Simulation summary

Compound  Symmetry  System  Theory  Remark  WF [eV]
orthorhombic Ni$_{5}$Sn(100) surface  Cmmm  3.7 Å film  BEEF-vdW  -  4.82
cubic ordered Ta$_{0.75}$Nb$_{0.25}$(321) surface  Pm-3n  -  r²SCAN  -  3.82
orthorhombic Pr$_{2}$InN(001) surface  Cmcm  -  r²SCAN  -  2.82
hexagonal Hf$_{2}$Zr$_{7}$(10-10) surface  P-62m  14.9 Å film  WC  -  3.59
La2RuIr3P4  P-4m2  (100) surface, ending in LaRuIrP2 over LaIr2P2  r²SCAN  -  3.89
VPt8  I4/mmm  (211) surface  r²SCAN  -  5.08
tetragonal TiTaWRu(110) surface  P4mm  4.4 Å film  r2SCAN+rVV10  -  4.63
orthorhombic Pd$_{6}$Au$_{5}$Ge(012) surface  Immm  -  r²SCAN  -  4.90
orthorhombic Au$_{3}$Ag$_{4}$(010) surface  Immm  6.1 Å film  HSE06  -  4.48
orthorhombic ScTi$_{4}$N$_{5}$(011) surface  Immm  top layer a half layer of N, then Ti, N, Ti, N and Sc  r²SCAN  -  3.55
monoclinic Si$_{5}$As$_{2}$(20-1) surface  C2/m  -  r²SCAN  -  4.72
Sc2ZrGe3  Cmcm  (010) surface  r²SCAN  -  2.94
Sc4Rh5In  P4/mmm  (110) surface, 4.5 Å film  r²SCAN  doubtful  4.08
tetragonal VW$_{2}$Cr$_{3}$(110) surface  P4/mmm  6.3 Å film  HSE06  -  4.92
YAlC  Cmcm  (001) surface  r2SCAN+rVV10  -  3.59
Nb$_{2}$VC$_{2}$  -  slab cut parallel to the (001) plane, about 11 Å thick (on the ordered crystal's own axes), with Ta for the outermost V  GGA-PBEsol  -  3.19
PdCu3  -  (100) film, about 7 Å thick, with Li for the outermost Cu  r²SCAN  -  3.55
NiAs-type IrSb(0001) surface  -  top layer a half layer of Sb, then Ir  r²SCAN  -  5.04
rhombohedral VB$_{3}$(0001) surface  R-3m  top layer B, then B and V  r²SCAN  -  5.46
SrPd2Sb2  P4/nmm  (101) surface  r²SCAN  -  3.27
orthorhombic Ca$_{2}$Ni(001) surface  Cmcm  7.9 Å film  HISS  -  2.63
hexagonal RuNb$_{3}$S$_{6}$(10-11) surface  P6$_{3}$22  top layer S, then S, Nb, S, S, Nb, S, S, Nb, S and Ru  r²SCAN  -  5.03
L12 Ni$_{3}$Pt(221) surface  -  -  r²SCAN  -  4.67
orthorhombic CuNiS$_{2}$(021) surface  Cmc2$_{1}$  top layer S, then Cu  r²SCAN  -  5.75